Computed values

AlW3 in Pm-3n by DFT-r2SCAN -> conventional cell volume 122.6 Å³, number of atoms in the cell 8
GaSrGeH in P3m1 by PET-MAD-S 1.6 (machine-learned potential) -> cell volume 76.75 Å³, number of atoms in the cell 4, volume per atom 19.19 Å³